We ran r²SCAN on monoclinic Ti4NbMo3Fe4 (#10) (at 4 GPa) and found that its longest distance from Fe to its first shell of neighbours is 3.020 Å and its change in volume is -1.860 %.